DFT results

[r2SCAN] multilayer Ti3C2 MXene: energy of formation = -0.81 eV/atom
[r2SCAN] cubic Yb4Ag3PtSb4 [P-43m, #215]: energy of formation = -0.83 eV/atom
[r2SCAN] Y12Ru6Sn [Im-3]: energy of formation = -0.34 eV/atom
[PBEsol] tetragonal CrPt4Cu3 [I4/mmm, #139]: energy of formation = -0.18 eV/atom
[r²SCAN+rVV10] C3H13CaO11P [P21]: energy of formation = -1.30 eV/atom
[HSE06] rhombohedral La2AsTe [R3m, #160] (remark: doubtful: it includes the strain energy of another functional's geometry): energy of formation = -1.83 eV/atom
[r2SCAN] Sc4AuCd3 [P4/mmm]: energy of formation = -0.46 eV/atom
[r2SCAN] rhombohedral Sc3Zr2 [R-3m, #166]: energy of formation = 0.07 eV/atom
[PBEsol] monoclinic Zr4N5 [C2/m, #12]: energy of formation = -1.75 eV/atom
[r²SCAN+rVV10] monoclinic Cs2CePmS4 [P2/m, #10]: energy of formation = -2.14 eV/atom
[r2SCAN] orthorhombic VCr2Si [Ama2, #40]: energy of formation = -0.32 eV/atom
[PET-OMat-S (machine-learned potential)] monoclinic lanthanum sulfide (La2S3) [P2_1/m, #11]: energy of formation = -2.15 eV/atom; vs expt.: La2S3 (phase not stated): formation enthalpy -1180 kJ/mol, or -2.446 eV/atom (298 K, solution calorimetry)